Computed values

At the r2SCAN level, MgZr2Cu (space group P4mm) shows a nearest neighbours (Mg–Cu) of 2.74 Å, a nearest neighbours (Zr–Cu) of 2.83 Å and a nearest neighbours (Zr–Zr) of 3.13 Å.

At the r2SCAN level, Pd8AlSi2 (space group C2/m) shows an elastic constant (C44) of 61.7 GPa, an elastic constant (C55) of 32.0 GPa, an elastic constant (C66) of 57.1 GPa, an elastic constant (C15) of -18.3 GPa, an elastic constant (C25) of 10.1 GPa and an elastic constant (C35) of -0.5 GPa.

According to r2SCAN+SOC, Ca5As4 (space group Cmce) (remark: The undoped crystal's own electrons and holes change the coefficient by 10 μV/K or more up to 10¹⁹ per cm³ at 600 K and up to 10²⁰ at 900 K, and the second set's often at heavier doping and lower temperature too. Those values, of which some even have their sign reversed, hang on the gap, and on giving electrons and holes the same relaxation time. r2SCAN usually makes a gap too narrow. HSE06 gives these bands a gap of 0.80 eV) has a undoped Seebeck coefficient (c, 300 K) of 0 μV/K, a undoped Seebeck coefficient (c, 600 K) of -32 μV/K and a undoped Seebeck coefficient (c, 900 K) of -55 μV/K.

According to HISS, a (010) slab of SrCa2In2Ge (space group Cmcm) (film thickness 11.7 Å) has a density of states within about 0.2 eV of the Fermi level of 0.293 states/eV per atom.

According to r2SCAN+rVV10 with HSE06 band edges, a Se monovacancy (V_Se) in Ge3TeSe2 (space group P3m1) (Wyckoff 1c, x = 2/3, y = 1/3, z = 0.12) (remark: further charges may be stable) has a zero phonon line (hole capture at charge +1) of 0.46 eV, a relaxation energy (hole capture at charge +1) of 0.20 eV, a mean phonon energy (hole capture at charge +1) of 13 meV, a lower bound on the Huang Rhys factor (hole capture at charge +1) of 16.0, a classical barrier to nonradiative capture (hole capture at charge +1) of 0.08 eV and an emission peak if radiative (hole capture at charge +1) of 0.26 eV.

At the r2SCAN level, the (100) surface of YPt2Si2 (space group P4/nmm) (ending in YPt2Si2 over YPt2Si2) shows a surface energy of 1.40 J/m².

According to HSE06, Ca4ZnO5 (space group C2/m) has a calculated band gap of 5.00 eV.

At the r2SCAN level, NbMn4Ru (space group F-43m) (remark: With all its spins parallel, the crystal lies 215 meV per spin above this order in r2SCAN, which is far less than in the model. So its spins don't follow the model, and none of these values can be relied on) shows a mean spins with what they induce (Mn) of 2.62 μB.

At the r2SCAN+U level, Li3FeIrO5 (space group P-1) shows an electron density of states mass of 20 m_e, an effective density of conduction states at 300 K of 2.2e+21 per cm³, a distance to the next conduction band of its spin of 0.00 eV, a hole mass of 4.9 m_e, a hole density of states mass of 6.8 m_e and an effective density of valence states at 300 K of 4.5e+20 per cm³.

At the r2SCAN+D3(BJ)-ATM+SOC level, BaPdO3 (space group P63mc) (+2.4% uniaxial deformation along [11-20], cell otherwise fixed) shows an energy relative to the unstrained cell of 3.265 meV/atom and a uniaxial stress, positive in tension of 2.811 GPa.

According to r2SCAN, HfW2Mn9 (space group R-3m) has a plasma frequency of 1.51 eV, a rms Fermi velocity of 1.13 ×10⁵ m/s, a resistivity times mean free path of 26.8 ×10⁻¹⁶ Ω m², a lowest plasma frequency of 1.02 eV, a highest plasma frequency of 1.70 eV and a resistivity times mean free path along best axis of 21.7 ×10⁻¹⁶ Ω m².

At the r2SCAN level, Li2MgH4 (space group Pbam) shows a shear modulus of 32 GPa and a Young's modulus of 74 GPa.

According to r2SCAN+rVV10, BaGaSb (space group P3m1) (300 K) has a cubic forces at classical thermal displacements percent of harmonic of 19, a four phonon percent of heat carrying phonons scattering of 8 and a tunnelling percent of conductivity of 1.

According to r2SCAN, MgAg2SbS4 (space group I-42m) has a density of 4.147 g/cm³, a mean distance to the nearest neighbour of 2.491 Å, a lattice constant a of 5.738 Å, a lattice constant c of 11.92 Å and a mean distance from the Ag site to its 4 nearest neighbours of 2.543 Å.

At the r2SCAN level, an a-Ta2O5 gate dielectric on Si3Ge (remark: a learned potential made the glass; this method failed its lab check) shows an insulator density of 6.855 g/cm³ and an insulator's optical permittivity of 3.909.

According to r2SCAN+rVV10, a (110) slab of Y5NiAu4 (space group P4/mmm) (film thickness 9.9 Å) (remark: doubtful: it includes the strain energy of another functional's geometry) has a surface energy of 1.25 J/m².

According to r2SCAN+U+rVV10, CoPuBr6 (space group C2/m) has a nearest neighbours (Co–Br) of 2.60 Å and a nearest neighbours (Pu–Br) of 2.75 Å.

According to r2SCAN+rVV10 with HSE06 band edges, cubic RuAl(110) on an orthorhombic BeSiN2(010) substrate (remark: this method failed a lab check: a barrier's change between two metals on one substrate) has an electron barrier of 3.71 eV and a hole barrier of 2.80 eV.

At the r2SCAN+rVV10 level, ZrPt6Sn (space group P4/mmm) shows a shear modulus of 85 GPa and a Young's modulus of 227 GPa.

At the r2SCAN+rVV10 level, Y8BiSb3Te4 (space group R-3m) shows a volume of 29.5 Å³ per atom.

At the r2SCAN+SOC level, electrons in CaPdBN (space group P4/nmm) (remark: The undoped crystal's own electrons and holes change the coefficient by 10 μV/K or more up to 10²⁰ per cm³ at 300 K, up to 10²¹ at 600 K and up to 10²¹ at 900 K, and the second set's often at heavier doping and lower temperature too. Those values hang on the overlap, and on giving electrons and holes the same relaxation time. r2SCAN can close a real gap. HSE06 gives these bands no gap) shows a highest power factor over relaxation time (300 K) of 19 ×10¹⁰ W/(m K² s), a highest power factor over relaxation time (600 K) of 45 ×10¹⁰ W/(m K² s) and a highest power factor over relaxation time (900 K) of 50 ×10¹⁰ W/(m K² s).

According to PET-OMat-S (machine-learned potential), CuHfNS (space group R-3m) (remark: without LO-TO splitting) has a highest zone-center phonon frequency of 578 cm⁻¹.

At the r2SCAN+U level, Na2Li3CoO4 (space group Pnnm) shows a shear modulus of 48.0 GPa, a Young's modulus of 119 GPa, a Poisson ratio of 0.24, a density of 3.01 g/cm³, a hydrostatic bulk modulus of 75.8 GPa and a universal anisotropy index of 0.13.

At the r2SCAN+rVV10 with HSE06 band edges level, a native S interstitial (S_i) in Mg3Se2S (space group Cc) (at the defect's most favorable μ limit) (remark: further charges may be stable) shows a formation energy with Fermi level in mid gap of 1.84 eV.

According to r2SCAN with HSE06 band edges, Ta on the In site (Ta_In) in double perovskite barium indium tantalate (remark: further charges may be stable) has a unpaired electrons (charge -4) of 0.00.

According to r2SCAN, SrAg2SnS4 (space group I222) (remark: signs depend on the cell's orientation) has a second-harmonic coefficient (d14) of 5.37 pm/V.

According to r2SCAN, Ca3MnN4 (space group Pmn21) has a mean Bader basin volume (Ca) of 13.4 Å³, a mean Bader basin volume (Mn) of 8.3 Å³ and a mean Bader basin volume (N) of 18.7 Å³.

According to r2SCAN+rVV10, an orthorhombic Ir3Si4(100)/hexagonal CdS(10-10) junction has a shortest distance across of 2.13 Å and an interface dipole of -0.229 eV.

At the PBEsol level, the (100) surface of Li2TlAsS4 (space group I-42m) (16.5 Å film) shows a surface energy of 0.29 J/m².

According to MGGAC, Au3CuAg2 (space group C2/m) (+3% uniaxial deformation along [010], cell otherwise fixed) has a density of states within about 0.2 eV of the Fermi level of 0.270 states/eV per atom.

At the r2SCAN+U+rVV10 level, LiFe2Br6 (space group C2/c) shows an energy above hull of 75 meV/atom and a density of 3.66 g/cm³.

At the r2SCAN+SOC level, K3MnIn3Br8 (space group R-3m) shows a magnetic anisotropy constant of -0.0041 MJ/m³, a magnetic anisotropy energy of -0.014 meV per magnetic atom and a spin magnetisation of 0.11 T.